Calculated properties

At the PBEsol level, cubic Fe13Ge3 (space group Pm-3m) shows a magnetic moment per formula unit of 24.61 μB.
According to r2SCAN+U, triclinic RuVF6 (space group P-1) (remark: the magnetic order is undecided) has a magnetic moment per formula unit of 1.00 μB.
At the PBE+D2 level, rock-salt CrN (space group Fm-3m) (remark: not the ground state) shows a magnetic moment per formula unit of 2.37 μB.
At the r2SCAN+rVV10 level, monoclinic Co2RuSb4 (space group C2/m) shows a magnetic moment per formula unit of 0.00 μB.
At the r2SCAN level, hexagonal ZrRu2 (space group P63/mmc) shows a magnetic moment per formula unit of 0.00 μB.
According to PBEsol, Ta8VCr3Fe4 (space group P4/mmm) (remark: doubtful; another spin order may be lower) has a magnetic moment per formula unit of 0.51 μB.
At the r2SCAN+rVV10 level, rhombohedral Sc8TiN6 (space group R-3) shows a magnetic moment per formula unit of 0.00 μB.
At the PBEsol level, orthorhombic Sr2InMnO5F (space group Pmmm) (remark: not the ground state) shows a magnetic moment per formula unit of 3.0 μB.
At the r2SCANh level, tetragonal BaAl2Te4 (space group P4/nbm) shows a magnetic moment per formula unit of 0.00 μB.
At the r2SCAN level, tetragonal PdZn4 (space group I4/m) shows a magnetic moment per formula unit of 0.00 μB.
At the PBEsol level, rhombohedral ErNiO2 (space group R-3m) (remark: not the ground state; doubtful: the run may have ended in a false, metastable or unconverged electronic or spin state) shows a magnetic moment per formula unit of 2.02 μB.
At the r2SCAN level, monoclinic LiLa2PdO6 (space group P21/c) shows a magnetic moment per formula unit of 1.0 μB.
According to r2SCAN, Sc2TaCo9 (space group R-3m) has a magnetic moment per formula unit of 11.82 μB.
At the r2SCAN level, monoclinic AuCrS2 (space group P2/c) (remark: not the ground state) shows a magnetic moment per formula unit of 3.0 μB.
At the revTPSS level, hexagonal MnFeSb (space group P-62m) (remark: another spin order may be lower) shows a magnetic moment per formula unit of 4.94 μB.
At the r2SCAN level, Th6Mn23-type Y6Fe23 (space group Fm-3m) shows a magnetic moment per formula unit of 54.42 μB.